compound  symmetry  case  method  remark  ΔHf [eV/atom]  experimental value
gallium sesquisulfide (Ga2S3)  P6122  -  r²SCAN  -  -0.78  Ga2S3 (Cc): formation enthalpy -516.3 kJ/mol (298 K)
RuWHf2  P4/mmm  -  OFR2  -  -0.33  -
Ru4CuBa10O20  I4/m  -  r²SCAN+U  -  -2.37  -
Bi2PdFr2  Cmcm  -  r²SCAN+rVV10  -  -0.46  -
Mg6Ni16Si7  Fm-3m  -  r²SCAN  -  -0.53  -
vacancy-ordered double perovskite rubidium hexabromopalladate  -  -  BEEF-vdW  -  -1.18  -
NiMgP  P4/nmm  -  r²SCAN  -  -0.64  -
Fe2TaHf  Fm-3m  -  r²SCAN  -  -0.08  -
ZnSnxSi1−xP2 (x = 0.625)  I-42d  random solid solution  r²SCAN  -  -0.31  -
BiAlS2  R-3m  -  r²SCAN  -  -0.89  -
Sc2W3Si4  Pnma  -  r²SCAN  -  -0.60  -
AlAg6Mg  P4/mmm  -  r²SCAN  -  -0.08  -
Ni4Zr2HfAs4  Pm  -  r²SCAN  -  -0.83  -
Ga4PtPd3Ba2  P-4m2  -  r²SCAN  -  -0.74  -
MgMo4GeC2  P-6m2  -  HSE06  doubtful: it includes the strain energy of another functional's geometry  -0.03  -
BaCa2Au  Immm  -  r²SCAN  -  -0.41  -